Calculated properties

Sn4CuNi3Sr2 (#115) was studied in r²SCAN, where its electrons per atom (filled shells, Sn 5p) equals 3.2 and its band centre from the Fermi level (filled shells, Sn 5p) equals -2.72 eV. Within r²SCAN, AlPtScSi (#36) is found to have an electrons per atom (filled shells, Sc 3d) of 1.9, a band centre from the Fermi level (filled shells, Sc 3d) of -2.68 eV, an electrons per atom (filled shells, Pt 5d) of 9.0, a band centre from the Fermi level (filled shells, Pt 5d) of -4.97 eV, an electrons per atom (filled shells, Al 3p) of 2.3 and a band centre from the Fermi level (filled shells, Al 3p) of -4.32 eV. Within r²SCAN, FeBON (#26) is found to have an electrons per atom (filled shells, Fe 3d) of 6.3, an electrons per atom (filled shells, B 2p) of 1.2 and an electrons per atom (filled shells, O 2p) of 4.9. Within r²SCAN+rVV10, C14H6Cl2F4N6 (#14) is found to have an electrons per atom (filled shells, Cl 3p) of 5.0, a band centre from the valence band top (filled shells, Cl 3p) of -3.70 eV, an electrons per atom (filled shells, F 2p) of 5.2 and a band centre from the valence band top (filled shells, F 2p) of -6.50 eV. Co4HoBaO7 (#36) was studied in r²SCAN+U, where its electrons per atom (filled shells, O 2p) equals 5.2 and its band centre from the valence band top (filled shells, O 2p) equals -3.24 eV. Within r²SCAN, Hf4NbZn3 (P4/mmm) is found to have an electrons per atom (filled shells, Hf 5d) of 3.4, a band centre from the Fermi level (filled shells, Hf 5d) of -1.74 eV, an electrons per atom (filled shells, Nb 4d) of 4.4, a band centre from the Fermi level (filled shells, Nb 4d) of -1.44 eV, an electrons per atom (filled shells, Zn 3d) of 9.9 and a band centre from the Fermi level (filled shells, Zn 3d) of -7.27 eV. Within r²SCAN, SnZrSc6 (#123) is found to have an electrons per atom (filled shells, Sn 5p) of 3.4 and a band centre from the Fermi level (filled shells, Sn 5p) of -2.50 eV. Within r²SCAN, Ti2MnIr (P4/mmm) is found to have an electrons per atom (filled shells, Ti 3d) of 2.9, a band centre from the Fermi level (filled shells, Ti 3d) of -2.50 eV, an electrons per atom (filled shells, Mn 3d) of 6.0, a band centre from the Fermi level (filled shells, Mn 3d) of -1.40 eV, an electrons per atom (filled shells, Ir 5d) of 7.9 and a band centre from the Fermi level (filled shells, Ir 5d) of -4.12 eV. Pt2Sc5Sb (#140) was studied in r²SCAN, where its electrons per atom (filled shells, Sc 3d) equals 1.8, its band centre from the Fermi level (filled shells, Sc 3d) equals -1.99 eV, its electrons per atom (filled shells, Pt 5d) equals 9.0, its band centre from the Fermi level (filled shells, Pt 5d) equals -3.94 eV, its electrons per atom (filled shells, Sb 5s) equals 1.6 and its band centre from the Fermi level (filled shells, Sb 5s) equals -10.14 eV. Ba4PtIn (P21/m) was studied in r²SCAN, where its electrons per atom (filled shells, Ba 5p) equals 6.0, its band centre from the Fermi level (filled shells, Ba 5p) equals -14.38 eV, its electrons per atom (filled shells, Pt 5d) equals 9.5, its band centre from the Fermi level (filled shells, Pt 5d) equals -2.93 eV, its electrons per atom (filled shells, In 5s) equals 1.7 and its band centre from the Fermi level (filled shells, In 5s) equals -4.90 eV. Within r²SCAN, Hf4GeSe5 (#12) is found to have an electrons per atom (filled shells, Hf 5d) of 2.9, an electrons per atom (filled shells, Ge 4s) of 1.3, a band centre from the Fermi level (filled shells, Ge 4s) of -9.81 eV, an electrons per atom (filled shells, Ge 4p) of 3.2, a band centre from the Fermi level (filled shells, Ge 4p) of -3.39 eV and an electrons per atom (filled shells, Se 4p) of 4.5. Within r²SCAN, ScIr5Al4 (P4/mmm) is found to have an electrons per atom (filled shells, Sc 3d) of 1.8, a band centre from the Fermi level (filled shells, Sc 3d) of -2.38 eV, an electrons per atom (filled shells, Ir 5d) of 8.2, a band centre from the Fermi level (filled shells, Ir 5d) of -3.34 eV, an electrons per atom (filled shells, Al 3p) of 2.2 and a band centre from the Fermi level (filled shells, Al 3p) of -5.01 eV. Within r²SCAN, thallium titanyl phosphate (#52) is found to have an electrons per atom (filled shells, Tl 6s) of 1.9, a band centre from the valence band top (filled shells, Tl 6s) of -2.63 eV, an electrons per atom (filled shells, Tl 6p) of 0.5, a band centre from the valence band top (filled shells, Tl 6p) of -3.43 eV, an electrons per atom (filled shells, Ti 3d) of 1.9 and a band centre from the valence band top (filled shells, Ti 3d) of -3.67 eV. Ta2CrZn2O8 (#2) was studied in r²SCAN+U, where its electrons per atom (filled shells, Zn 3d) equals 9.9, its band centre from the valence band top (filled shells, Zn 3d) equals -7.08 eV, its electrons per atom (filled shells, Cr 3d) equals 4.3, its band centre from the valence band top (filled shells, Cr 3d) equals -1.90 eV, its electrons per atom (filled shells, Ta 5d) equals 2.4 and its band centre from the valence band top (filled shells, Ta 5d) equals -6.48 eV. Ga9TiSc2 (#123) was studied in r²SCAN, where its electrons per atom (filled shells, Sc 3d) equals 2.1, its band centre from the Fermi level (filled shells, Sc 3d) equals -2.37 eV, its electrons per atom (filled shells, Ti 3d) equals 3.0, its band centre from the Fermi level (filled shells, Ti 3d) equals -2.08 eV, its electrons per atom (filled shells, Ga 4s) equals 1.1 and its band centre from the Fermi level (filled shells, Ga 4s) equals -6.62 eV. Ga2Zn3Ca2 (#12) was studied in r²SCAN, where its electrons per atom (filled shells, Zn 3d) equals 10, its band centre from the Fermi level (filled shells, Zn 3d) equals -7.54 eV, its electrons per atom (filled shells, Ga 4s) equals 1.6, its band centre from the Fermi level (filled shells, Ga 4s) equals -6.13 eV, its electrons per atom (filled shells, Ga 4p) equals 3.3 and its band centre from the Fermi level (filled shells, Ga 4p) equals -2.28 eV. Pd2InTe (P21/c) was studied in r²SCAN, where its electrons per atom (filled shells, Te 5s) equals 1.8, its band centre from the Fermi level (filled shells, Te 5s) equals -11.85 eV, its electrons per atom (filled shells, Te 5p) equals 4.1 and its band centre from the Fermi level (filled shells, Te 5p) equals -3.66 eV. Within r²SCAN, Pd4ZrAs2 (#136) is found to have an electrons per atom (filled shells, Zr 4d) of 2.9, a band centre from the Fermi level (filled shells, Zr 4d) of -2.29 eV, an electrons per atom (filled shells, Pd 4d) of 9.2, a band centre from the Fermi level (filled shells, Pd 4d) of -3.34 eV, an electrons per atom (filled shells, As 4s) of 1.6 and a band centre from the Fermi level (filled shells, As 4s) of -12.30 eV. PtNiMo2 (#59) was studied in r²SCAN, where its electrons per atom (filled shells, Mo 4d) equals 5.3, its band centre from the Fermi level (filled shells, Mo 4d) equals -2.84 eV, its electrons per atom (filled shells, Ni 3d) equals 8.8, its band centre from the Fermi level (filled shells, Ni 3d) equals -2.21 eV, its electrons per atom (filled shells, Pt 5d) equals 8.8 and its band centre from the Fermi level (filled shells, Pt 5d) equals -4.54 eV. lead metagermanate (#148) was studied in r²SCAN, where its electrons per atom (filled shells, Pb 6s) equals 1.8, its band centre from the valence band top (filled shells, Pb 6s) equals -5.41 eV, its electrons per atom (filled shells, Pb 6p) equals 1.0, its band centre from the valence band top (filled shells, Pb 6p) equals -2.91 eV, its electrons per atom (filled shells, Ge 4s) equals 0.5 and its band centre from the valence band top (filled shells, Ge 4s) equals -7.74 eV. Within r²SCAN+U+rVV10, CoN4H10S2O8 (#2) is found to have an electrons per atom (filled shells, S 3p) of 1.2, a band centre from the valence band top (filled shells, S 3p) of -6.59 eV, an electrons per atom (filled shells, O 2p) of 4.9 and a band centre from the valence band top (filled shells, O 2p) of -3.39 eV. Within r²SCAN+U, Ra2FeHP4O14 (#1) is found to have an electrons per atom (filled shells, O 2p) of 5.1 and a band centre from the valence band top (filled shells, O 2p) of -2.83 eV. RbRu2P4O14 (#2) was studied in r²SCAN, where its electrons per atom (filled shells, O 2p) equals 4.8 and its band centre from the valence band top (filled shells, O 2p) equals -5.08 eV. AlAu14Mn (#123) was studied in r²SCAN, where its electrons per atom (filled shells, Mn 3d) equals 5.4, its band centre from the Fermi level (filled shells, Mn 3d) equals -3.71 eV, its electrons per atom (filled shells, Au 5d) equals 9.7, its band centre from the Fermi level (filled shells, Au 5d) equals -4.56 eV, its electrons per atom (filled shells, Al 3p) equals 2.6 and its band centre from the Fermi level (filled shells, Al 3p) equals -4.50 eV.